Computed values

BaLa7Mn8O24 (Pm-3m) by r2SCAN+U => unit cell volume 477.2 Å³, number of formula units Z 1, volume per atom 11.93 Å³
ReMo3S8 (Imm2) by rVV10 => unit cell volume (Z = 2) 443.3 Å³, volume per atom 18.47 Å³